MoC₀.₇₃₃P₀.₂₆₇ (P-6m2, #187), randomly substituted solid solution
functional: DFT-r2SCAN
mixing energy: 142.3 meV/atom
interaction parameter: 1.456 eV per shared site
density: 8.20 g/cm³
volume above Vegard's law: 0.9 %

SnTe₀.₅As₀.₅ (Fm-3m, #225), randomly substituted solid solution
functional: r2SCAN+rVV10
mixing energy: 49.5 meV/atom
interaction parameter: 0.396 eV per shared site
density: 6.63 g/cm³
volume above Vegard's law: 0.7 %

In₀.₉₃₈V₀.₀₆₂N (P6₃mc, #186), randomly substituted solid solution
functional: DFT-r2SCAN
mixing energy: 29.8 meV/atom
interaction parameter: 1.018 eV per shared site
density: 6.75 g/cm³
volume above Vegard's law: 0.9 %

Y₃ScIr₇Ge₆ (Im-3m, #229), randomly substituted solid solution
functional: DFT-r2SCAN
mixing energy: 4.4 meV/atom
interaction parameter: 0.099 eV per shared site
density: 12.13 g/cm³
volume above Vegard's law: 0.0 %

V₅S₂Se₂ (I4/m, #87), randomly substituted solid solution
functional: DFT-r2SCAN
remark: The cell didn't keep the structure that is given, since the atoms of one kind of site moved 0.16 Å together, so its values are those of a distorted form
mixing energy: 13.4 meV/atom
interaction parameter: 0.121 eV per shared site
net spin moment: 0.00 μB/atom
density: 5.09 g/cm³
volume above Vegard's law: 4.6 %

Ba0.5Sr1.5In2O5 (Ima2), random alloy
functional: DFT-r2SCAN
mixing energy: 3.0 meV/atom
interaction parameter: 0.073 eV per shared site
density: 5.89 g/cm³
volume above Vegard's law: 0.1 %

CoSnTa (I4/mcm, #140), randomly substituted solid solution
functional: DFT-r2SCAN
mixing energy: 61.8 meV/atom
interaction parameter: 0.371 eV per shared site
density: 12.11 g/cm³
volume above Vegard's law: -1.7 %

CaV0.75Al1.25O4 (Pnma), random alloy
functional: r2SCAN+U
mixing energy: 12.2 meV/atom
interaction parameter: 0.182 eV per shared site
density: 4.23 g/cm³
volume above Vegard's law: 0.2 %

TaSbO5 (C2/c), random alloy
functional: DFT-r2SCAN
mixing energy: -11.9 meV/atom
interaction parameter: -0.166 eV per shared site
density: 7.72 g/cm³
volume above Vegard's law: 0.0 %

Cd₀.₆₂₅Ag₀.₃₇₅S (P6₃mc, #186), randomly substituted solid solution
functional: r2SCAN+rVV10
mixing energy: 41.1 meV/atom
interaction parameter: 0.351 eV per shared site
net spin moment: 0.00 μB/atom
density: 4.94 g/cm³
volume above Vegard's law: 0.4 %

(Lu₀.₁In₀.₉)₂Si₂O₇ (C2/m, #12), randomly substituted solid solution
functional: DFT-r2SCAN
mixing energy: 1.4 meV/atom
interaction parameter: 0.086 eV per shared site
density: 5.14 g/cm³
volume above Vegard's law: 0.0 %

Sr₂V₀.₅Sn₀.₅O₄ (I4/mmm, #139), randomly substituted solid solution
functional: r2SCAN+U
mixing energy: 7.6 meV/atom
interaction parameter: 0.213 eV per shared site
net spin moment: 0.00 μB/atom
density: 5.45 g/cm³
volume above Vegard's law: 0.2 %

Ge0.875Zn0.125Se (Pnma), random alloy
functional: r2SCAN+rVV10
mixing energy: 30.5 meV/atom
interaction parameter: 0.557 eV per shared site
density: 5.18 g/cm³
volume above Vegard's law: 1.1 %

Ta₅Si₂.₂₅Ge₀.₇₅ (I4/mcm, #140), randomly substituted solid solution
functional: DFT-r2SCAN
mixing energy: 2.2 meV/atom
interaction parameter: 0.031 eV per shared site
density: 13.29 g/cm³
volume above Vegard's law: 0.0 %

(Ta₀.₃₇₅Nb₀.₆₂₅)₂O₅ (C2/c, #15), randomly substituted solid solution
functional: DFT-r2SCAN
mixing energy: 1.2 meV/atom
interaction parameter: 0.018 eV per shared site
density: 6.54 g/cm³
volume above Vegard's law: 0.0 %